* Li2CsAsBr6 (R-3): optB88-vdW conventional cell volume (hexagonal axes) 978.4 Å³, number of atoms in the cell 30
* PdAs6P (Pm-3m): LDA conventional cell volume 141.6 Å³, number of formula units Z 1
* molybdenum phosphide (MoP) (P-6m2): HSE06 conventional cell volume 28.16 Å³, number of formula units Z 1
* HfVCN (R3m): PET-OMat-S (machine-learned potential) conventional cell volume (hexagonal axes) 126.6 Å³, number of atoms in the cell 12
* GaIrTi (P-62m): r²SCAN conventional cell volume 134.9 Å³, number of formula units Z 3
* NiLa (Cmcm): PBEsol conventional cell volume (8 atoms) 173.5 Å³
* Nb2Hf3C4 (C2/m): r²SCAN conventional cell volume (18 atoms) 237.8 Å³
* tungsten triselenide (WSe3) (P4/ncc): r²SCAN conventional cell volume (Z = 4) 481.3 Å³